DFT results

Q: What does r2SCAN give for the (010) surface of C49 titanium disilicide (space group Cmcm) (Si termination above Ti)?
A: The surface energy γ is 1.80 J/m^2.